{"compound": "Mn3CoNi2(10-13) surface", "space_group": "P-3m1", "method": "r2SCAN meta-GGA", "E_vac − E_F [eV]": 4.2}
{"compound": "In4Sn", "space_group": "C2/m", "method": "r2SCAN meta-GGA", "E_f [eV atom⁻¹]": 0.0}